Calculated properties

formula & system & functional & vibrational entropy at 1200 K by SCPH in a potential corrected to PBEsol [J/(mol K)] & temperature from which it is stable by SCPH as relaxed by a learned potential corrected to PBEsol [K] \\
\hline
double perovskite CaBa$_{2}$TeO$_{6}$ & temperature: 1200 & self-consistent phonons (a learned potential corrected by PBEsol, on DFT's structure as the potential relaxed it when warm) & 562 & 290 \\